Computed values

With DFT (r2SCAN), we obtain for ordered RaZr<sub>0.5</sub>Ti<sub>0.5</sub>O<sub>3</sub> in Fm-3m a highest O NQR frequency of 0.342 MHz.
Calculations on AuNi<sub>3</sub>YB in P6/mmm with DFT (r2SCAN) yield a highest B NQR frequency of 0.209 MHz.
Calculations on Fr2LiCeBr6 in Fm-3m with r2SCAN+U yield a highest Br NQR frequency of 29.0 MHz.